| compound | symmetry | case | theory | volume [Å³/atom] |
|---|---|---|---|---|
| hexagonal Sr3PtIn3Sn2 | P-62m | uniaxially strained by +0.5% along [0001] | r²SCAN | 28 |